Calculated properties

Crystal	Space group	Functional	Result
CuGa2AsTe2	I-4m2	HSE06 with spin-orbit coupling where it matters, at 300 K	density of states effective mass of holes calculated with the HSE06 hybrid functional 0.29 mₑ
SnTe	R3m	HSE06	density of states effective mass of holes calculated with the HSE06 hybrid functional 0.18 mₑ; valence band complexity factor Nv*K* from HSE06 4.2; minimum effective mass of holes over all directions at the HSE06 level 0.05 mₑ; mh* in the heaviest direction (HSE06) 0.09 mₑ; minimum vertical separation between the two highest valence bands near the VBM (HSE06) 1.70 eV; assured hole complexity factor calculated with the HSE06 hybrid functional 3.9
yttrium molybdenum boride YMoB4	Pbam	HSE06 with spin-orbit coupling where it matters, at 300 K	density of states effective mass of holes calculated with the HSE06 hybrid functional 1.47 mₑ